InAlN2 (R-3m); SevenNet-l3i5 (machine-learned potential); unit cell volume (hexagonal axes) 129.2 Å³; number of formula units Z 3; volume per atom 10.77 Å³
GaRbSe2 (C2/c); r2SCAN meta-GGA; volume of the unit cell (Z = 4) 517.3 Å³
GaAg2LuS4 (I-4); PET-OMat-S (machine-learned potential); cell volume (16 atoms) 385.4 Å³; volume per atom 24.09 Å³
La5Cd2Sn (I4/mcm); PET-OMat-S (machine-learned potential); unit cell volume (Z = 4) 1037 Å³